We ran GGA-PBE on MnRuPt2Ni4 (Pmm2, orthorhombic) (remark: another spin order may be lower) and found that its total magnetic moment is 7.93 μB per formula unit. When CaBe3O4 (Ama2, orthorhombic) is calculated with r²SCAN, the total magnetic moment is 0.00 μB per formula unit. When Sr3Ga4Al3Ge16 (P-43n) is calculated with r²SCAN, the total magnetic moment is 0.00 μB per formula unit. We ran GGA-PBEsol on L10 MnPd (P4/mmm) (remark: not the ground state) and found that its total magnetic moment is 4.38 μB per formula unit.